First-principles data

rhombohedral CaBiO<sub>3</sub> in R3, No. 146 was studied in r2SCAN meta-GGA, where its volume of the conventional unit cell (hexagonal axes, Z = 6) equals 446.1 Å³.

Within r2SCAN+rVV10, triclinic Rb<sub>2</sub>HgPuCl<sub>6</sub> in P-1, No. 2 is found to have a volume of the conventional unit cell of 331.5 Å³ and a number of atoms in the cell of 10.

Within r2SCAN meta-GGA, tetragonal GeSi<sub>7</sub> in P-4m2, No. 115 is found to have a volume of the conventional unit cell of 163.2 Å³ and a number of formula units Z of 1.

BaCaPt in P4/nmm was studied in MACE-MPA-0 (machine-learned potential), where its volume of the conventional unit cell equals 192.2 Å³ and its number of atoms in the cell equals 6.